Calculated properties

At the r²SCAN level, Ag5GaAl (Cmcm) shows a ΔHf of 0.01 eV/atom.
According to r²SCAN, ordered Hf0.5Zr1.5Sb (P-4m2) has an unscreened plasma frequency of 3.65 eV, a root-mean-square Fermi velocity of 4.50 ×10⁵ m/s, a ρ·λ of 18.0 ×10⁻¹⁶ Ω m², a minimum plasma frequency of 2.35 eV, an ωp,max of 4.16 eV and a product of bulk resistivity and mean free path (ρ0λ) along the optimal axis of 14.3 ×10⁻¹⁶ Ω m².